DFT results

With hybrid DFT (HSE06), we obtain for CsRbAu2Br2F4 [Cm] (remark: doubtful: it includes the strain energy of another functional's geometry) a heat of formation of -1.54 eV atom⁻¹. With DFT (r2SCAN), we obtain for LiNbO3-type ZnTiO3 [R3c] (-4.5% uniaxial strain along [0001], other dimensions held) a calculated band gap of 3.30 eV. Measurements on unstrained ZnTiO3 (R-3) find a band gap of 3.1 eV. Calculations on Ta3Nb3W4Mo2 [I4/mmm] with DFT (r2SCAN) yield a volume per atom of 16.8 Å^3/atom. With r2SCAN+rVV10, we obtain for a PbSnS3(101) slab [Pnma] (top layer Pb, then half a layer of S, S, PbS and Sn, from the bulk band edges) a VBM depth below vacuum of 4.59 eV.